PET-MAD-S 1.6 (machine-learned potential) gives La2Ir2RhHg in C2/m a volume of the conventional unit cell (Z = 2) of 242.0 Å³ and a volume per atom of 20.17 Å³.

PBE+U predicts that Rb3Mn2NiF9 in P6_3/mmc, #194 has a volume of the conventional unit cell of 476.1 Å³ and a number of formula units Z of 2.

rev-vdW-DF2 predicts that KYSe2 in P-3m1, #164 has a volume of the conventional unit cell (Z = 1) of 116.7 Å³.

DFT-r2SCAN gives LaYOs4P4 in Cmmm, #65 a volume of the conventional unit cell (Z = 2) of 339.8 Å³ and a volume per atom of 16.99 Å³.

optB86b-vdW gives monoclinic H2CdO2 a volume of the conventional unit cell of 201.0 Å³ and a number of formula units Z of 4.

DFT-r2SCAN predicts that Au8ZnSn2 in C2/m, #12 has a volume of the conventional unit cell of 423.9 Å³ and a number of atoms in the cell of 22.

DFT-PBE predicts that Lu2O3 in Fddd has a volume of the conventional unit cell (Z = 16) of 1229 Å³.

DFT-HSE06 gives TaSn in P213 a volume of the conventional unit cell of 158.2 Å³, a number of atoms in the cell of 8 and a volume per atom of 19.77 Å³.

DFT-HSE06 gives Zr6IrPd in I4/mmm, #139 a volume of the conventional unit cell of 327.2 Å³, a number of formula units Z of 2 and a volume per atom of 20.45 Å³.

DFT-PBEsol gives Ga3N2Sb in P3m1, #156 a volume of the conventional unit cell of 95.92 Å³ and a number of atoms in the cell of 6.

DFT-r2SCAN gives FrPtF6 in R-3m, #166 a volume of the conventional unit cell (hexagonal axes, Z = 3) of 456.8 Å³.

DFT-PBEsol gives Sr3Si6N2O12 in P-3, #147 a volume of the conventional unit cell of 293.2 Å³ and a number of atoms in the cell of 23.

r2SCAN+rVV10 gives BiAuCl6 in P-1, #2 a volume of the conventional unit cell of 846.1 Å³ and a number of atoms in the cell of 32.

DFT-r2SCAN gives Ga2AlN2P in P3m1, #156 a volume of the conventional unit cell (Z = 1) of 82.74 Å³.

DFT-PBEsol gives TiCoAgAl in P4mm, #99 a volume of the conventional unit cell (4 atoms) of 56.02 Å³ and a volume per atom of 14.01 Å³.

r2SCAN+rVV10 predicts that Fe2Rh5Si in Pbam, #55 has a volume of the conventional unit cell (Z = 2) of 210.8 Å³.

DFT-r2SCAN gives MgRuCuZn in Pmmm, #47 a volume of the conventional unit cell of 54.76 Å³, a number of atoms in the cell of 4 and a volume per atom of 13.69 Å³.

DFT-r2SCAN gives AuGe5Te4 in R-3m, #166 a volume of the conventional unit cell (hexagonal axes) of 740.7 Å³, a number of formula units Z of 3 and a volume per atom of 24.69 Å³.

DFT-r2SCAN gives AlV3O6 in R3 (remark: not the ground state) a volume of the conventional unit cell (hexagonal axes) of 289.4 Å³ and a number of atoms in the cell of 30.

r2SCAN+D3(BJ) predicts that V3Se2Te4 in P3m1, #156 has a volume of the conventional unit cell of 220.9 Å³ and a number of atoms in the cell of 9.

DFT-r2SCAN gives Na2Tl3GaO4 in P1 a volume of the conventional unit cell of 192.2 Å³ and a number of atoms in the cell of 10.

DFT-PBEsol predicts that Li3CrH6 in C2/m, #12 has a volume of the conventional unit cell of 160.9 Å³, a number of atoms in the cell of 20 and a volume per atom of 8.043 Å³.

r2SCAN+U predicts that CuMg8Ni15O24 in Cmm2, #35 has a volume of the conventional unit cell of 882.2 Å³ and a number of atoms in the cell of 96.

DFT-PBE gives Ti2CoAl in Fm-3m a volume of the conventional unit cell of 238.6 Å³ and a number of formula units Z of 4.

SevenNet-0+D3(BJ) (machine-learned potential) gives BaSrZr2O6 in P4/mmm, #123 a volume of the conventional unit cell of 148.5 Å³ and a number of formula units Z of 1.

PET-OMAD-S (machine-learned potential) predicts that HfZr3Pd4Ge4 in Cm has a volume of the conventional unit cell of 413.6 Å³ and a number of formula units Z of 2.

DFT-r2SCAN gives Y4Te7 in P-42m, #111 a volume of the conventional unit cell (11 atoms) of 334.6 Å³.

MACE-MPA-0 (machine-learned potential) predicts that Co3V2Si4 in P-3m1 has a volume of the conventional unit cell (9 atoms) of 120.9 Å³ and a volume per atom of 13.44 Å³.

HSEsol predicts that HfZrIn in P4/nmm has a volume of the conventional unit cell of 135.5 Å³ and a number of formula units Z of 2.

rVV10 predicts that Hf4AsPTe4 in C2/m, #12 has a volume of the conventional unit cell of 519.9 Å³ and a number of atoms in the cell of 20.

optB88-vdW gives SiP4Se7 in P-3m1 a volume of the conventional unit cell (Z = 1) of 259.8 Å³.

HSE06+D3 predicts that Mg5SeS4 in I4/mmm, #139 has a volume of the conventional unit cell of 345.4 Å³ and a number of formula units Z of 2.